{"compound": "LaIrSi2", "space_group": "Cmcm, #63", "method": "r2SCAN", "remark": "metallic, and in good metals electrons carry most of the heat", "B/G": 2.32, "longitudinal acoustic velocity [km/s]": 4.95, "transverse acoustic velocity [km/s]": 2.59, "mean acoustic wave velocity [km/s]": 2.90, "ΘD [K]": 321, "amorphous limit of the lattice thermal conductivity [W/mK]": 0.78}
{"compound": "Y3Ti2Al9", "space_group": "Immm, #71", "method": "r2SCAN", "remark": "metallic, and in good metals electrons carry most of the heat", "B/G": 1.44, "longitudinal acoustic velocity [km/s]": 6.78, "transverse acoustic velocity [km/s]": 4.07, "mean acoustic wave velocity [km/s]": 4.51, "ΘD [K]": 497, "amorphous limit of the lattice thermal conductivity [W/mK]": 1.1}
{"compound": "BaSr4Ni", "space_group": "C2/c", "method": "r2SCAN", "remark": "metallic, and in good metals electrons carry most of the heat", "B/G": 1.56, "longitudinal acoustic velocity [km/s]": 2.71, "transverse acoustic velocity [km/s]": 1.60, "mean acoustic wave velocity [km/s]": 1.77, "ΘD [K]": 145, "amorphous limit of the lattice thermal conductivity [W/mK]": 0.25}
{"compound": "Ba2Pt6GeSi", "space_group": "C2/m, #12", "method": "r2SCAN", "remark": "metallic, and in good metals electrons carry most of the heat", "B/G": 3.13, "longitudinal acoustic velocity [km/s]": 3.71, "transverse acoustic velocity [km/s]": 1.76, "mean acoustic wave velocity [km/s]": 1.98, "ΘD [K]": 212, "amorphous limit of the lattice thermal conductivity [W/mK]": 0.52}
{"compound": "Tm2Ru2O7", "space_group": "Fd-3m", "method": "r2SCAN", "B/G": 2.15, "longitudinal acoustic velocity [km/s]": 6.43, "transverse acoustic velocity [km/s]": 3.44, "mean acoustic wave velocity [km/s]": 3.85, "ΘD [K]": 507, "amorphous limit of the lattice thermal conductivity [W/mK]": 1.5}
{"compound": "Ba2Ag", "space_group": "C2/m", "method": "r2SCAN", "remark": "metallic, and in good metals electrons carry most of the heat", "B/G": 1.74, "longitudinal acoustic velocity [km/s]": 2.25, "transverse acoustic velocity [km/s]": 1.28, "mean acoustic wave velocity [km/s]": 1.43, "ΘD [K]": 118, "amorphous limit of the lattice thermal conductivity [W/mK]": 0.21}
{"compound": "Ca2Pd3PtGa4", "space_group": "P-4m2, #115", "method": "r2SCAN", "remark": "metallic, and in good metals electrons carry most of the heat", "B/G": 4.35, "longitudinal acoustic velocity [km/s]": 4.05, "transverse acoustic velocity [km/s]": 1.70, "mean acoustic wave velocity [km/s]": 1.92, "ΘD [K]": 216, "amorphous limit of the lattice thermal conductivity [W/mK]": 0.59}
{"compound": "Sb3Se4", "space_group": "C2/m, #12", "method": "r2SCAN+rVV10", "remark": "metallic, and in good metals electrons carry most of the heat", "B/G": 2.48, "longitudinal acoustic velocity [km/s]": 2.86, "transverse acoustic velocity [km/s]": 1.46, "mean acoustic wave velocity [km/s]": 1.64, "ΘD [K]": 162, "amorphous limit of the lattice thermal conductivity [W/mK]": 0.35}
{"compound": "C7H14O2Cl2", "space_group": "P1, #1", "method": "r2SCAN+rVV10", "B/G": 2.35, "longitudinal acoustic velocity [km/s]": 4.00, "transverse acoustic velocity [km/s]": 2.09, "mean acoustic wave velocity [km/s]": 2.34, "ΘD [K]": 330, "amorphous limit of the lattice thermal conductivity [W/mK]": 1.0}
{"compound": "MnTa4S8", "space_group": "P6_3/mmc, #194", "method": "r2SCAN", "remark": "metallic, and in good metals electrons carry most of the heat", "B/G": 1.39, "longitudinal acoustic velocity [km/s]": 4.45, "transverse acoustic velocity [km/s]": 2.70, "mean acoustic wave velocity [km/s]": 2.98, "ΘD [K]": 334, "amorphous limit of the lattice thermal conductivity [W/mK]": 0.78}
{"compound": "Co(BF4)F", "space_group": "C2/c, #15", "method": "r2SCAN+U", "B/G": 2.13, "longitudinal acoustic velocity [km/s]": 3.60, "transverse acoustic velocity [km/s]": 1.93, "mean acoustic wave velocity [km/s]": 2.16, "ΘD [K]": 275, "amorphous limit of the lattice thermal conductivity [W/mK]": 0.76}
{"compound": "CsNiPdF5", "space_group": "Imma", "method": "r2SCAN+U", "B/G": 2.97, "longitudinal acoustic velocity [km/s]": 3.74, "transverse acoustic velocity [km/s]": 1.81, "mean acoustic wave velocity [km/s]": 2.03, "ΘD [K]": 239, "amorphous limit of the lattice thermal conductivity [W/mK]": 0.64}
{"compound": "LaNiZnN", "space_group": "P4/nmm, #129", "method": "r2SCAN", "remark": "metallic, and in good metals electrons carry most of the heat", "B/G": 2.46, "longitudinal acoustic velocity [km/s]": 5.05, "transverse acoustic velocity [km/s]": 2.59, "mean acoustic wave velocity [km/s]": 2.91, "ΘD [K]": 342, "amorphous limit of the lattice thermal conductivity [W/mK]": 0.89}
{"compound": "CaHf2WO8", "space_group": "Cmmm", "method": "r2SCAN", "B/G": 2.21, "longitudinal acoustic velocity [km/s]": 6.37, "transverse acoustic velocity [km/s]": 3.38, "mean acoustic wave velocity [km/s]": 3.78, "ΘD [K]": 483, "amorphous limit of the lattice thermal conductivity [W/mK]": 1.3}
{"compound": "Lu2CuB4O10", "space_group": "P21/c", "method": "r2SCAN", "B/G": 1.71, "longitudinal acoustic velocity [km/s]": 7.37, "transverse acoustic velocity [km/s]": 4.22, "mean acoustic wave velocity [km/s]": 4.69, "ΘD [K]": 675, "amorphous limit of the lattice thermal conductivity [W/mK]": 2.1}
{"compound": "ScTe3", "space_group": "Cmcm", "method": "r2SCAN+rVV10", "remark": "metallic, and in good metals electrons carry most of the heat", "B/G": 2.15, "longitudinal acoustic velocity [km/s]": 3.48, "transverse acoustic velocity [km/s]": 1.86, "mean acoustic wave velocity [km/s]": 2.08, "ΘD [K]": 204, "amorphous limit of the lattice thermal conductivity [W/mK]": 0.44}